According to r²SCAN, YZr2P3 (Immm) has a product of resistivity and electron mean free path along the least favourable axis of 17.6 ×10⁻¹⁶ Ω m².
According to r²SCAN+rVV10, Sb3Se4 (C2/m) has a single-crystal elastic constant C44 of 24.3 GPa, a single-crystal elastic constant C55 of 14.3 GPa, a single-crystal elastic constant C66 of 14.3 GPa, a single-crystal elastic constant C15 of -2.2 GPa, a single-crystal elastic constant C25 of 9.2 GPa and a single-crystal elastic constant C35 of 4.5 GPa.